Calculated properties

| Crystal | Symmetry | Case | Method | Remark | Result | expt. |
|---|---|---|---|---|---|---|
| triclinic Tl₃InH₄S₄ | P1, triclinic | - | rVV10 | - | calculated density 5.020 g/cc; average nearest-neighbor distance 1.977 Å; cell length a 4.037 Å; b lattice parameter 7.003 Å; c 10.76 Å; mean bond length at the In site for 4-fold coordination 2.617 Å | - |
| chalcopyrite InGaP2 | I-42d | (101) surface, ending in half a plane of P over In, from the bulk band edges | r²SCAN | - | surface electron affinity 3.48 eV | - |
| tetragonal NbPt₆Ga | P4/mmm, tetragonal | neutral point defect Pt_Ga, 32-atom supercell, referenced to the pure elements | r2SCAN+SOC | - | E_form 1.68 eV | - |
| trigonal ordered Hg₀.₅Cd₀.₅Te | P3m1, trigonal | point defect Cdᵢ, at the allowed chemical potentials that minimize its formation energy | r2SCAN+rVV10 with HSE06 band edges | further charges may be stable | ΔHf (EF = E_VBM + Eg/2) 1.09 eV | - |
| monoclinic PdAu₃Al | C2/m, monoclinic | - | r²SCAN | - | elastic modulus c11 160 GPa; elastic modulus c12 128 GPa; elastic modulus c13 128 GPa; elastic modulus c22 194 GPa; elastic modulus c23 117 GPa; elastic modulus c33 214 GPa | - |
| trigonal Bi₄CuTe₇ | P-3m1, trigonal | - | r2SCAN+rVV10 | - | free-carrier plasma frequency 1.60 eV; root-mean-square Fermi velocity 2.40 ×10⁵ m/s; ρ0 × λ 51.3 ×10⁻¹⁶ Ω m²; ωp,min 0.94 eV; ωp,max 1.84 eV; ρ × λ (best axis) 40.1 ×10⁻¹⁶ Ω m² | - |
| MnNiCu2 | P4/mmm | - | r²SCAN | - | Mn 3d projected DOS at the Fermi level (states/eV per Mn atom) 0.13; Ni 3d projected DOS at the Fermi level (states/eV per Ni atom) 0.17; Cu 3d projected DOS at the Fermi level (states/eV per Cu atom) 0.070 | - |
| orthorhombic Bi₂CoO₃(SO₄) | Pbcm, orthorhombic | - | r2SCAN+U+rVV10 | - | Co-site Vzz 6.34 ×10²¹ V/m²; asymmetry parameter of the electric field gradient at Co 0.33; absolute value of eQV_zz/h at the cobalt nucleus 64.4 MHz; highest nuclear quadrupole resonance frequency of cobalt 13.6 MHz; S-site Vzz 0.37 ×10²¹ V/m²; asymmetry parameter of the electric field gradient at S 0.73 | - |
| cubic VPd₁₂ | Im-3, cubic | - | TASK | - | average DOS within approximately ±0.4 eV of the Fermi level 1.165 states/eV per atom | - |
| orthorhombic Ga₄Al₃N₄As₃ | Imm2, orthorhombic | - | GGA-PBEsol | - | average DOS within approximately ±0.4 eV of the Fermi level 0.095 states/eV per atom; G_Hill 58.37 GPa; E_VRH 150.8 GPa; isotropic Poisson ratio (VRH) 0.292; calculated Vickers hardness (empirical relation) 8.814 GPa; isotropic aggregate VP 6.267 km s⁻¹ | - |
| orthorhombic ordered Ba₀.₅Sr₁.₅Sn | Pmc2₁, orthorhombic | hole carriers | r2SCAN+SOC | The undoped crystal's own electrons and holes change the coefficient by 10 μV/K or more up to 10¹⁹ per cm³ at 600 K and up to 10²⁰ at 900 K, and the second set's often at heavier doping and lower temperature too. Those values, of which some even have their sign reversed, hang on the gap, and on giving electrons and holes the same relaxation time. r2SCAN usually makes a gap too narrow | peak thermoelectric power factor per relaxation time at 300 K 6.7 ×10¹⁰ W/(m K² s); peak thermoelectric power factor per relaxation time at 600 K 13 ×10¹⁰ W/(m K² s) | - |
| rhombohedral La₃Rh₇Ge₂ | R-3m, rhombohedral | - | r²SCAN | - | La 5d projected DOS at the Fermi level (states/eV per La atom) 0.61; La 4f projected DOS at the Fermi level (states/eV per La atom) 0.076; Rh 4d projected DOS at the Fermi level (states/eV per Rh atom) 0.82; Ge 4s projected DOS at the Fermi level (states/eV per Ge atom) 0.043; Ge 4p projected DOS at the Fermi level (states/eV per Ge atom) 0.51 | - |
| orthorhombic La₂Fe₄AsPN₂ | Amm2, orthorhombic | - | N12-SX | - | maximum local spin moment 2.966 μB | - |
| CsWCl6 | C2/c | - | r2SCAN+U+rVV10 | - | Cs rms displacement from equilibrium along a, ⟨u_a²⟩^(1/2), at 298 K 0.157 Å; √⟨u_b²⟩ of Cs at 298 K 0.175 Å; rms displacement of Cs along c at 298 K 0.165 Å; W rms displacement from equilibrium along a, ⟨u_a²⟩^(1/2), at 298 K 0.129 Å; √⟨u_b²⟩ of W at 298 K 0.134 Å; rms displacement of W along c at 298 K 0.127 Å | - |
| Cu2HgSiSe2S2 | Fmm2 | Cu vacancy, in the growth that favours it most | r2SCAN with HSE06 band edges | - | ΔHf (EF = E_VBM + Eg/2) 0.36 eV | - |
| tetragonal VMn₂Si | P4/mmm, tetragonal | - | PBEsol+SOC | - | average DOS within approximately ±0.2 eV of the Fermi level 0.830 states/eV per atom; maximum local spin moment 0.522 μB; largest magnitude of the atomic orbital moment μL 0.010 μB | - |
| LiNi4Al3 | P4/mmm | - | r²SCAN | - | Li-site Vzz 0.01 ×10²¹ V/m² | - |
| orthorhombic MoCrNiIr | Pmmm, orthorhombic | - | r²SCAN | - | atomic volume 13.1 A^3/atom | - |
| CdI2-type hafnium diselenide | - | point defect v_Se, at the allowed chemical potentials that minimize its formation energy | r2SCAN+rVV10 with HSE06 band edges | further charges may be stable | defect formation energy ΔHD,q (q = +2, EF = EV) -0.07 eV; defect formation energy ΔHD,q (q = +1, EF = EV) 1.04 eV; defect formation energy ΔHD,q (q = 0, EF = EV) 2.18 eV | - |
| trigonal ordered Mg₀.₅Cd₀.₅Se | P3m1, trigonal | - | r2SCAN+rVV10 | - | conduction-band density-of-states effective mass 0.16 m₀; effective DOS Nc (T = 300 K) 1.6e+18 cm^-3; ΔE to next CB 1.68 eV; valence-band hole effective mass 1.1 m₀; hole density-of-states effective mass 2.0 m₀; VB effective density of states at 300 K 7.2e+19 cm^-3 | - |
| Ba2Ir2Sn2B | C2/m | - | r²SCAN | - | reflectance (λ = 450 nm) 41 %; reflectance (λ = 550 nm) 39 %; reflectance (λ = 633 nm) 37 %; reflectance (λ = 650 nm) 37 % | - |
| rhombohedral Zn₂AlCr₃S₈ | R-3m, rhombohedral | - | r2SCAN and HSE06 | - | optical dielectric constant 6.99; lattice contribution to the permittivity ε_latt 3.27; refraction index 2.64; n_max − n_min 0.078; sub-bandgap reflectance 0.204; optical polarizability 39.8 Å³ per formula unit | - |
| K2PdSe2 | Immm | (011) surface, ending in K over Se | r2SCAN+rVV10 | - | isotropic part of the surface stress tensor (positive for tension) 0.4 N/m | - |
| CsCl-type thorium monoselenide | - | - | HSE | - | calculated band gap with SOC 0.00 eV | ThSe (Fm-3m): band gap 0 eV (a metal, no gap) |
| monoclinic Sr₇Os₄O₁₉ | C2/m, monoclinic | - | r²SCAN | without LO-TO splitting | top zone-centre optical mode 786 cm^-1 | - |
| trigonal YBiMoO₆ | P-31c, trigonal | - | r²SCAN | - | Mo-site Vzz 2.68 ×10²¹ V/m²; asymmetry parameter of the electric field gradient at Mo 0.00; absolute value of eQV_zz/h at the molybdenum nucleus 1.43 MHz; highest nuclear quadrupole resonance frequency of molybdenum 0.428 MHz; O-site Vzz 3.85 ×10²¹ V/m²; asymmetry parameter of the electric field gradient at O 0.27 | - |
| trigonal PbH₂S₂ | P-3m1, trigonal | - | revPBE0 | - | calculated band gap 2.69 eV | - |
| orthorhombic zinc silicon nitride | Pca2₁, orthorhombic | - | DD-r2SCANH with spin-orbit coupling | - | calculated band gap 5.43 eV | - |
| monoclinic In₅Sn₂ | C2/m, monoclinic | - | GGA-PBEsol | doubtful | average DOS within approximately ±0.2 eV of the Fermi level 0.446 states/eV per atom | - |
| rhombohedral Rb₄Ce₃ScSe₈ | R-3m, rhombohedral | - | r2SCAN+rVV10 | - | convex hull distance ΔE_hull 21 meV per atom; E_coh per atom 4.60 eV atom⁻¹; calculated density 4.74 g/cc | - |
| tetragonal AcSF | P4/nmm, tetragonal | point defect Zr_Ac | r2SCAN with HSE06 band edges | further charges may be stable | emission FWHM at 300 K for hole capture in charge state 0 0.44 eV | - |
| rhombohedral Co₇Pt₆ | R-3m, rhombohedral | - | r²SCAN | - | calculated density 15.5 g/cc | - |